Q: What does strained cells' stresses (r2SCAN+rVV10) give for CuAgAsP₃ in P2₁/c (temperature: 600, bands: hse06, carriers: holes, doping: 19)?
A: The longitudinal modulus used as AMSET input is 142 GPa.

Q: What does r2SCAN+rVV10 give for ZrS₃(001) [P2₁/m] with an YMg(110) [Pm3̄m] overlayer?
A: The shortest interfacial contact distance is 2.62 angstrom and the interface dipole (ID) is -0.84 eV.

Task: estimate the HSE06 result for CeCuHf₂N₄ in Cmcm (+2.4% biaxial strain parallel to (001), zero out-of-plane strain).
Answer: density of states within about 0.4 eV of the Fermi energy 0.094 states/eV per atom, spin polarisation near the Fermi level 62.14 % and max. atomic spin moment ms 0.862 μ_B

Q: What does r2SCAN with HSE06 band edges give for a Mg dopant on a Li site in LiPrO₂ in P2₁/c (Δμ at the growth limit of lowest defect ΔHf)?
A: The midgap formation energy is -0.59 eV.

Task: estimate the DD-RSH-CAM result for interstitial O in cadmium arsenate in P2₁/c.
Answer: ε(+2/+1) − Ev 1.39 eV, Ec − ε(+2/+1) 3.95 eV, ε(+1/0) − Ev 2.37 eV, Ec − ε(+1/0) 2.97 eV, ε(0/−2) − Ev 3.85 eV and Ec − ε(0/−2) 1.49 eV

Q: What does r²SCAN give for GePN₃ in P2₁ (calculated at 300 K)?
A: The phonon frequency below which 50% of the heat is carried is 79 1/cm and the phonon frequency below which 90% of the heat is carried is 154 1/cm.

Task: estimate the PBEsol result for PtAg3 in I4/mmm.
Answer: density of states within about 0.2 eV of the Fermi energy 0.286 states/eV per atom, Fermi-surface average of vF 9.409 10⁵ m/s, GH 43.85 GPa, polycrystalline Young's modulus (Hill) 120.1 GPa, c11 190.8 GPa and c12 126.4 GPa

Task: estimate the DD-RSH-CAM result for a Sb dopant on a Ge site in yavapaiite-type BaGe(PO₄)₂ in C2/m.
Answer: ε(+1/−1) − Ev 5.90 eV and Ec − ε(+1/−1) 3.20 eV

Q: What does r2SCAN+rVV10 with HSE06 band edges give for CaS(100) [Fm3̄m] on SrN₂O₆(100) [Pa3̄]?
A: The valence band discontinuity ΔEv (positive if higher in CaS) is 4.40 eV and the conduction band discontinuity ΔEc (positive if higher in CaS) is 2.02 eV.

Task: estimate the r²SCAN result for CaZn3In in Cmme.
Answer: absorption cross section per particle volume (C_abs/V) for a small sphere immersed in water, 400 to 700 nm 20 μm²/μm³ and absorption cross section per particle volume (C_abs/V) for a small sphere immersed in water, 700 to 1350 nm 4.3 μm²/μm³

Task: estimate the r²SCAN result for Cs₄B₆Bi₅Sb₆ in R3.
Answer: phonon mean-free-path at a normalised accumulated thermal conductivity of 0.5 at 300 K (Peierls–Boltzmann equation, r²SCAN) 16.0 nm and proportion of heat-carrying phonon scattering due to four-phonon interactions in an r2SCAN BTE calculation at 300 K 9.0 %

Q: What does r²SCAN give for B₈O in P2₁/m?
A: The energy above the ground-state hull is 20 meV/atom, the crystal binding energy relative to isolated atoms is 6.38 eV per atom and the density is 2.57 g/cm^3.

Task: estimate the r2SCAN+rVV10 with HSE06 band edges result for Pnma GdGaO3(100) on C2221 BaNb2O6(010) (remark: 4f levels left out).
Answer: valence band discontinuity ΔEv (positive if higher in GdGaO₃) 0.21 eV and conduction band discontinuity ΔEc (positive if higher in GdGaO₃) 1.69 eV

Q: What does r²SCAN give for ErScIn in P6₃/mmc?
A: The shear modulus G is 41 GPa and the elastic modulus is 102 GPa.

Task: estimate the r²SCAN result for Ba₂AuBi in Fm3̄m.
Answer: density 7.757 g/cm^3, average nearest-neighbor distance ⟨dNN⟩ 3.617 angstrom, lattice parameter along the a axis 8.353 angstrom and mean distance d_avg of the 8 nearest atoms from the Bi site 3.617 angstrom

Task: estimate the r²SCAN result for Pd₂ScF₈ in C2/m.
Answer: logarithmic derivative of the magnetic moment with respect to volume 0.25 and hydrostatic bulk modulus 40.5 GPa